Computed values

At the r2SCAN level, Ca3Mg3Ag2Au4 in Cm shows a unit cell volume of 534.7 Å³ and a number of formula units Z of 2. At the r²SCAN+D3(BJ) level, C30H15IN9 in P1 shows a cell volume of 655.5 Å³ and a number of formula units Z of 1. At the r²SCAN+SOC level, TiV$_{2}$RuN$_{4}$ in P$\bar{3}$m1 shows a volume of the unit cell (Z = 1) of 72.77 Å³. At the PBE level, NbNiAl$_{2}$ in Fm$\bar{3}$m shows a unit cell volume of 234.1 Å³ and a number of formula units Z of 4. According to PBEsol, CuLi$_{8}$ in I4/mmm has a conventional cell volume of 312.7 Å³, a number of atoms in the cell of 18 and a volume per atom of 17.37 Å³. At the PBEsol+D3(BJ) level, lithium azide in R$\bar{3}$m shows a unit-cell volume (hexagonal axes, Z = 3) of 126.0 Å³. At the r²SCAN+rVV10 level, Mn$_{2}$PdBi$_{2}$ in P3m1 shows a unit cell volume (80 atoms) of 1808 Å³ and a volume per atom of 22.60 Å³. At the HSE06+D3 level, CsAg in Cmcm shows a cell volume V (8 atoms) of 331.6 Å³. At the WC level, TaMoC$_{2}$ in P$\bar{6}$ shows a unit cell volume (Z = 3) of 136.3 Å³. At the r2SCAN level, K$_{2}$TiAs$_{2}$ in Ibam shows a volume of the conventional unit cell of 628.6 Å³ and a number of formula units Z of 4. At the HSE06+D3(BJ) level, NbCdBr$_{4}$ in C2/m shows a unit cell volume (Z = 2) of 306.5 Å³. According to PET-OMat-S (machine-learned potential), ReMoPAs$_{3}$ in Cm has a unit-cell volume (Z = 2) of 196.7 Å³. According to MACE-MPA-0 (machine-learned potential), NaLiSeO$_{4}$ in I$\bar{4}$ has a unit cell volume of 216.9 Å³ and a number of atoms in the cell of 14. At the PBEsol level, vacancy-ordered double perovskite cesium hexachloroplumbate(IV) in Fm$\bar{3}$m shows a unit cell volume of 1132 Å³, a number of atoms in the cell of 36 and a volume per atom of 31.44 Å³. According to rev-vdW-DF2, InNbS2Se2 in Pm has a cell volume V (Z = 1) of 145.2 Å³ and a volume per atom of 24.20 Å³. At the HSE06 level, B1 scandium nitride shows a cell volume of 90.48 Å³, a number of formula units Z of 4 and a volume per atom of 11.31 Å³. At the PBE level, PdPtSi2 in P21/m shows a cell volume V (Z = 2) of 121.8 Å³. At the PBEsol level, Ti$_{6}$Ga$_{2}$O in Fm$\bar{3}$m shows a cell volume of 517.7 Å³, a number of formula units Z of 4 and a volume per atom of 14.38 Å³. According to r2SCAN, Ti$_{3}$TaFe$_{2}$NiIrAs$_{4}$ in P2 has a unit cell volume of 368.4 Å³ and a number of formula units Z of 2. According to r2SCAN, Al$_{4}$SbAs$_{3}$ in P$\bar{4}$3m has a volume of the conventional unit cell (8 atoms) of 195.5 Å³. At the SevenNet-l3i5+D3(BJ) (machine-learned potential) level, InGaSe$_{2}$ in Imm2 shows a volume of the conventional unit cell of 868.2 Å³ and a number of formula units Z of 8. According to r2SCAN, Hg$_{2}$Zn$_{4}$SSe$_{5}$ in Cm has a unit cell volume (24 atoms) of 582.9 Å³ and a volume per atom of 24.29 Å³. According to MACE-MPA-0 (machine-learned potential), Ni$_{4}$GeSi in Pmn2$_{1}$ has a unit cell volume of 137.3 Å³ and a number of formula units Z of 2. According to PET-OMat-S (machine-learned potential), MgAgInSe$_{2}$S in Cm has a unit-cell volume of 323.6 Å³ and a number of atoms in the cell of 12. At the SCAN+rVV10 level, NaKAuAs in Ama2 shows a conventional cell volume (Z = 4) of 411.1 Å³ and a volume per atom of 25.69 Å³. According to r2SCAN, Ti4Mo3Zn in Im-3m has a volume of the conventional unit cell of 248.5 Å³ and a number of atoms in the cell of 16. According to PBEsol, PdCu$_{2}$Sn$_{4}$ in R$\bar{3}$m has a cell volume V (hexagonal axes) of 421.3 Å³, a number of atoms in the cell of 21 and a volume per atom of 20.06 Å³. According to r²SCAN+U, Sr$_{2}$MnCmO$_{6}$ in P2$_{1}$/c has a volume of the unit cell (20 atoms) of 266.8 Å³. At the r2SCAN level, Cu3PtZn in C2/c shows a volume of the unit cell (20 atoms) of 254.0 Å³ and a volume per atom of 12.70 Å³. According to PET-OMAD-S (machine-learned potential), α-germanium nitride has a volume of the unit cell (Z = 4) of 348.4 Å³. According to r2SCAN, Hf4AlGaN2 in P2/m has a volume of the conventional unit cell of 123.6 Å³ and a number of formula units Z of 1. At the r²SCAN+SOC level, AgIn$_{2}$ in P6$_{3}$/mmc shows a cell volume (Z = 2) of 134.9 Å³ and a volume per atom of 22.49 Å³.